AuCdSb (P6₃mc, hexagonal) | HSE03 | calculated band gap E_g: 0.00 eV